Simulation summary

At the r2SCAN+rVV10 level, C₄H₆CaN₆O₈P₂ in P2₁/c, #14 shows a carbon 2p occupation number per atom of 1.7, a VBM-referenced center of mass of the occupied C 2p partial DOS of -6.05 eV, a phosphorus 3p occupation number per atom of 1.3, a VBM-referenced center of mass of the occupied P 3p partial DOS of -5.55 eV, an oxygen 2p occupation number per atom of 4.9 and a VBM-referenced center of mass of the occupied O 2p partial DOS of -2.23 eV. According to r2SCAN+rVV10, Rb₃Cd₂Br₃Cl₄ in Immm, #71 has a rubidium 4p occupation number per atom of 6.0, a VBM-referenced center of mass of the occupied Rb 4p partial DOS of -9.17 eV, a cadmium 4d occupation number per atom of 10, a VBM-referenced center of mass of the occupied Cd 4d partial DOS of -7.02 eV, a bromine 4p occupation number per atom of 5.7 and a VBM-referenced center of mass of the occupied Br 4p partial DOS of -1.17 eV. At the r2SCAN level, Ca₂Pd₃Sn₅ in Cmc2₁, #36 shows a palladium 4d occupation number per atom of 9.4, a mean energy of the filled palladium 4d states measured from the Fermi level of -3.49 eV, a tin 5s occupation number per atom of 1.5, a mean energy of the filled tin 5s states measured from the Fermi level of -7.35 eV, a tin 5p occupation number per atom of 2.8 and a mean energy of the filled tin 5p states measured from the Fermi level of -2.96 eV. According to r2SCAN, Sc₆C₂Se₃S in C2/m, #12 has a sulfur 3p occupation number per atom of 4.8 and a mean energy of the filled sulfur 3p states measured from the Fermi level of -5.48 eV. At the r2SCAN+U level, MnAm₂SbO₇ in Imma, #74 shows a manganese 3d occupation number per atom of 4.9, a mean energy of the filled manganese 3d states measured from the Fermi level of -3.83 eV, an americium 6d occupation number per atom of 1.1, a mean energy of the filled americium 6d states measured from the Fermi level of -4.82 eV, an americium 5f occupation number per atom of 6.2 and a mean energy of the filled americium 5f states measured from the Fermi level of -1.04 eV. According to r2SCAN+rVV10, Ag2ZnBr2Cl2 in Pmn21 has a silver 4d occupation number per atom of 9.9, a VBM-referenced center of mass of the occupied Ag 4d partial DOS of -1.89 eV, a zinc 3d occupation number per atom of 10, a VBM-referenced center of mass of the occupied Zn 3d partial DOS of -5.92 eV, a bromine 4p occupation number per atom of 5.6 and a VBM-referenced center of mass of the occupied Br 4p partial DOS of -2.20 eV. At the r2SCAN level, Ba4Al3Ge in Pmm2 shows a germanium 4p occupation number per atom of 3.8 and a mean energy of the filled germanium 4p states measured from the Fermi level of -1.63 eV. According to r2SCAN, AgBi₂RhO₆ in R3, #146 has a silver 4d occupation number per atom of 9.8, a VBM-referenced center of mass of the occupied Ag 4d partial DOS of -2.47 eV, a bismuth 6s occupation number per atom of 1.6, a VBM-referenced center of mass of the occupied Bi 6s partial DOS of -9.21 eV, a bismuth 6p occupation number per atom of 1.2 and a VBM-referenced center of mass of the occupied Bi 6p partial DOS of -5.00 eV.